First-principles data

Calculations on the point defect Eu_Zn in MgZn2S3 (Imm2) (in the growth environment that most promotes this defect) with r2SCAN with HSE06 band edges yield a midgap formation energy of 1.61 eV.

Calculations on YRu2AlSi (I4mm) with DFT-PBEsol (remark: doubtful) yield an electrical resistivity at 300 K of 39.5 μΩ cm.

Calculations on a (001) slab of RbNi2CoO6 (C2/m) (nonmagnetic calculation) with r2SCAN+U (remark: may be polar) yield a surface energy of 1.05 J/m^2.

Calculations on Ti5Si (Cmmm) with r2SCAN+SOC yield a DOS within ~0.2 eV of EF of 0.981 states/eV per atom.

With DFT-PBEsol, we obtain for monoclinic Cu2SiS3 (Cc) (+3.6% uniaxial strain along [001], other dimensions held) a frequency of the lowest Γ-point optical mode (negative values denote imaginary frequencies) of 71.93 cm-1.

With HSE06 with spin-orbit coupling, we obtain for Zn2PN3 (Cmc2_1) a proportion of Rashba-type spin texture at the CB edge calculated with HSE06 of 0.00 %.

Calculations on SrIrAl (P4/nmm) with DFT (r2SCAN) yield a N(EF) with SOC of 0.38 per eV per atom.

Calculations on the point defect Ti_Ga in β-gallium sesquioxide with PBE0 yield a charge-state transition level (0/+) referenced to the VBM of 3.90 eV.

Calculations on a film of tetragonal TiAlN2(001) [rock salt (100)] on tetragonal silver gallium sulfide (101) with r2SCAN+rVV10 with HSE06 band edges (remark: this method failed a lab check: a barrier's change between two metals on one substrate) yield a barrier height ΦBn of 1.07 eV and a barrier height ΦBp of 1.20 eV.

Calculations on n-type carriers in YBiO4 (I4_1/a) with HSE06+SOC yield a maximum power factor divided by relaxation time at room temperature of 2.6 ×10¹⁰ W/(m K² s), a maximum power factor divided by relaxation time at 600 K of 7.0 ×10¹⁰ W/(m K² s) and a maximum power factor divided by relaxation time at 900 K of 12 ×10¹⁰ W/(m K² s).

With DFT (r2SCAN), we obtain for Sr2CuO4 (I4/mmm) a width of the hyperbolic region of 0.88 eV and an interband ε2 averaged over 800–2500 nm of 6.3.

Calculations on In3AlN2As2 (R3m) with DFT (LDA) (remark: doubtful: it includes the strain energy of another functional's geometry) yield a ΔHf of -0.11 eV per atom.

Calculations on P-3m1 PtSe2(0001) on Fm-3m PbTe(100) with r2SCAN+rVV10 yield a closest atomic contact across the interface of 3.39 angstrom and an interface dipole of 0.480 eV.

Calculations on hole-type charge carriers in BaLa2Ti3O10 (Cmcm) with HSE06+SOC yield a 900 K Seebeck coefficient when doped to 1e+18 carriers per cubic centimeter of 827 uV/K, a 900 K Seebeck coefficient when doped to 1e+19 carriers per cubic centimeter of 629 uV/K, a 900 K Seebeck coefficient when doped to 1e+20 carriers per cubic centimeter of 431 uV/K and a 900 K Seebeck coefficient when doped to 1e+21 carriers per cubic centimeter of 236 uV/K.

Calculations on Pt2CrSe6 (C2/m) (at 300 K) with r2SCAN+rVV10 (remark: metallic, and in good metals electrons carry most of the heat; the lattice part leaves out scattering by electrons, so may be too high) yield a κ_lat (a axis) of 1.8 W/m-K, a lattice thermal conductivity along the b axis of 19 W/m-K and a κL along c of 5.7 W/m-K.

Calculations on VTcO4 (I4_1md) with r2SCANh yield a ΔHf of -2.22 eV per atom.